Calculated properties

Task: estimate the r2SCAN result for a Be₄B contact to Ge(110).
Answer: interface energy per unit area 1.37 J/m2

Q: What does r2SCAN give for a HfPd₃ contact to ZnS(110)?
A: The interface energy per unit area is 1.27 J/m2.

Q: What does r2SCAN give for a WB contact to N-terminated diamond(100)?
A: The interface energy per unit area is 4.43 J/m2.

Q: What does r2SCAN give for a NbH₂ contact to AlGaN₂(0001̄)?
A: The interface energy per unit area is -0.32 J/m2.